DFT results

With r2SCAN+U, we obtain for V4OF11 [P1, triclinic] a heat of formation of -3.12 eV/atom.